First-principles data

Formula	Space group	Method	Result
Rb3InH6	Fm-3m	r²SCAN	cell volume V 775.0 Å³; number of formula units Z 4
CsLaS6	P4/nbm	r²SCAN	unit cell volume 427.5 Å³; number of formula units Z 2
YNi2Al3	P6/mmm	r²SCAN	volume of the unit cell 94.02 Å³; number of formula units Z 1
AcRuGa2	Cmcm	r²SCAN	volume of the unit cell (16 atoms) 354.4 Å³
Co3AlSi5	Imm2	r²SCAN	volume of the unit cell (Z = 2) 231.5 Å³
Fe7Ni	Im-3m	LDA	volume of the conventional unit cell (Z = 2) 167.6 Å³
HfZrCN	P3m1	GGA-PBEsol	unit cell volume (Z = 2) 96.43 Å³
InAlSeS	P3m1	PET-MAD-S 1.6+D3(BJ) (machine-learned potential)	unit-cell volume 99.78 Å³; number of formula units Z 1